Computed values

When C$_{4}$H$_{4}$ON$_{2}$S [P$\bar{1}$, triclinic] is calculated with r2SCAN+rVV10, the mean Bader basin volume V$_{Bader}$ of C is 8.4 Å3, the mean Bader basin volume V$_{Bader}$ of H is 4.1 Å3, the mean Bader basin volume V$_{Bader}$ of O is 18.0 Å3, the mean Bader basin volume V$_{Bader}$ of N is 13.3 Å3 and the mean Bader basin volume V$_{Bader}$ of S is 30.2 Å3.
When AsCeNi [P$\bar{6}$m2, hexagonal] is calculated with r2SCAN, the magnetic polarization J is 0.20 T.
When Hf(10$\bar{1}$0) on a MgGeN$_{2}$(100) substrate is calculated with r2SCAN+rVV10 (remark: this method failed a lab check: work of separation), the interface separation energy is 3.98 J/m².
When the 193Ir Mössbauer spectrum of SrCaIrGa [R3m] is calculated with r2SCAN+rVV10, the Ir isomer shift δ (vs. Ir metal) is 1.32 mm/s.
We ran r2SCAN+rVV10 on P-3m1 Ta2C(01-11) on Fdd2 Ba3P4(110) and found that its minimum atom–atom distance between film and substrate is 2.45 Å and its dipole potential step across the interface is 2.68 eV.
When La$_{5}$Sb$_{2}$Si$_{2}$ [Cmce, orthorhombic] is calculated with r2SCAN+rVV10, the electronic DOS at the Fermi energy is 0.67 per eV per atom.
When C$_{36}$CoSi$_{35}$ [P3m1, trigonal] is calculated with r2SCAN, the enthalpy of formation is -0.24 eV/atom.
When FeNb$_{6}$Sn [Pm$\bar{3}$, cubic] is calculated with r2SCAN, the Drude plasma frequency is 2.94 eV, the v$_{F}$,rms is 2.54 ×10⁵ m/s and the bulk resistivity × electron mean free path is 15.7 ×10⁻¹⁶ Ω m².
When F$_{6}$NiSc [R$\bar{3}$, rhombohedral] (at a temperature of 600 K) is calculated with r2SCAN+U, the intragranular κ$_{lat}$ along the a axis (grain size 100 nm) is 2.6 W/(m·K), the single-grain lattice thermal conductivity κ$_{l}$ (b axis, 100 nm grain) is 2.6 W/(m·K) and the intragranular κ$_{lat}$ along the c axis (grain size 100 nm) is 3.3 W/(m·K).
When LaScO$_{3}$/BaZrO$_{3}$, (001) orientation, at the in-plane lattice constant of Ba$_{0.5}$Pb$_{0.5}$SnO$_{3}$ is calculated with a dielectric-dependent hybrid + spin-orbit coupling (remark: this method failed a lab check: barrier for electrons), the conduction band offset (BaZrO$_{3}$ relative to LaScO$_{3}$) is -1.198 eV.
We ran r2SCAN on ordered Sn$_{2.5}$Si$_{1.5}$C [R3m, rhombohedral] (remark: without LO-TO splitting) and found that its highest Γ-point phonon frequency is 656 cm^-1.
We ran r2SCAN on Ba2MgO3 [C2/c] and found that its crystal elongation from the Wulff construction is 1.08, its Wulff shape flatness is 1.13, its Wulff area fraction of the main facet family is 25 %, its average surface energy of the equilibrium crystal shape is 0.74 J/m², its formation energy of a 5 nm nanoparticle is -2.694 eV/atom and its Wulff crystal sphericity is 0.921.
We ran r2SCAN on La4Zn3Si [P4/mmm] and found that its EFG V$_{zz}$ (Si) is 1.90 ×10²¹ V/m² and its EFG asymmetry (Si) is 0.00.
We ran r2SCAN on Ca2MgGeN [P4/mmm] and found that its enthalpy of formation is -0.78 eV/atom.
We ran r2SCAN on Al$_{3}$Ca$_{2}$Zn [R$\bar{3}$m, rhombohedral] and found that its enthalpy of formation is -0.35 eV/atom.
When InPRu$_{2}$ [Pmmn, orthorhombic] is calculated with r2SCAN, the Drude plasma frequency is 3.68 eV, the v$_{F}$,rms is 4.25 ×10⁵ m/s, the bulk resistivity × electron mean free path is 17.0 ×10⁻¹⁶ Ω m², the ħω_p,min is 2.85 eV, the maximum plasma frequency is 4.38 eV and the best-axis ρλ is 12.2 ×10⁻¹⁶ Ω m².
When CdO$_{3}$Ti [R3c, rhombohedral] is calculated with TASK, the calculated band gap is 3.46 eV. Measurements on CdO3Ti (phase not stated) find a band gap of 2.8 eV.
When scheelite-type CrO$_{4}$Y is calculated with r2SCAN + spin-orbit coupling, the orbital magnetic moment of chromium with spins along c is -0.003 μ_B and the m$_{L}$(Cr) with spins along the a direction is -0.019 μ_B.
When PdSi$_{3}$Y$_{3}$ [Imm2, orthorhombic] is calculated with r2SCAN, the magnetization M is 0.07 μB per atom.
When C$_{3}$Mo$_{2}$Sn$_{3}$Zr$_{4}$ [C2/c, monoclinic] is calculated with r2SCAN, the EFG V$_{zz}$ (Mo) is -2.13 ×10²¹ V/m², the EFG asymmetry (Mo) is 0.36, the magnitude of C$_{Q}$(Mo) is 1.13 MHz and the highest nuclear quadrupole resonance frequency of molybdenum is 0.331 MHz.
When Ca$_{2}$IrNa$_{2}$O$_{6}$ [C2/m, monoclinic] is calculated with r2SCAN, the shortest Ir–O distance is 1.94 Å, the shortest Ca–O distance is 2.30 Å and the shortest Na–O distance is 2.35 Å.
When TaCrIr2 [P4/mmm] is calculated with r2SCAN, the reflectance at a wavelength of 450 nm is 58 %, the reflectance at a wavelength of 550 nm is 57 %, the reflectance at a wavelength of 633 nm is 54 % and the reflectance at a wavelength of 650 nm is 54 %.
We ran r2SCAN on Cs3TlV2O8 [P-3m1] and found that its E_above_hull is 22 meV/atom, its atomisation energy per atom is 4.77 eV/atom, its mass density is 5.24 g/cc and its SOC-corrected formation energy is -2.175 eV/atom.
When C12H8Br2CoN4 [P-1] is calculated with r2SCAN+rVV10, the elastic modulus c$_{11}$ is 27.9 GPa, the elastic modulus c$_{12}$ is 3.4 GPa, the elastic modulus c$_{13}$ is 9.0 GPa, the elastic modulus c$_{22}$ is 22.9 GPa, the elastic modulus c$_{23}$ is 11.1 GPa and the elastic modulus c$_{33}$ is 46.3 GPa.